First-principles data

rhombohedral GST124(0001)/trigonal calcium iodide (0001) junction
functional: r²SCAN+rVV10 with HSE06 band edges
valence offset (film less substrate): 2.14 eV

LuIr4Au in F-43m, on the lattice of LuNi4Au
functional: hybrid DFT (HSE06)
calculated band gap: 0.0 eV

Ga2At3 in I41/amd, -0.75% biaxial strain in the (110) plane
functional: SCAN+rVV10
volume: 36 Å³ per atom

GaMnSe3 in Cmc21
functional: r²SCAN+rVV10
plasma frequency: 1.35 eV
rms Fermi velocity: 2.41 ×10⁵ m/s
resistivity times mean free path: 74.2 ×10⁻¹⁶ Ω m²
lowest plasma frequency: 1.11 eV
highest plasma frequency: 1.65 eV
resistivity times mean free path along best axis: 54.3 ×10⁻¹⁶ Ω m²

Au3Ag3O4 in R-3m
functional: DFT (PBEsol)
density of states within about 0.2 eV of the Fermi level: 0.697 states/eV per atom

SnAgBaNaS4 in I-4
functional: TASK
calculated widest gap near the Fermi level: 2.412 eV
calculated gap between filled and empty levels: 2.412 eV

SnV3O8 in P1
functional: PBEsol+U
highest polar longitudinal frequency: 775 cm-1

AuSnSb in P3m1
functional: DFT (r2SCAN)
remark: doubtful
energy relative to the P-43m structure: -83.10 meV/atom

WTiVSi6 in P2, on the lattice of ZrTiWSi6
functional: DFT (r2SCAN)
resistivity at 300 K: 58 μΩ cm

Cu2CdSnSe3S in Cm, S vacancy, in the growth that favours it most
functional: r²SCAN with HSE06 band edges
remark: further charges may be stable
formation energy with Fermi level in mid gap: 1.08 eV

C12H12Br2Cl2CuN2 in P-1, -1.5% biaxial strain in the (001) plane
functional: DFT-LDA
largest spin moment on one atom: 0.439 μB

BaGeP2 in I-42d
functional: hybrid DFT (HSE06)
calculated band gap: 1.2 eV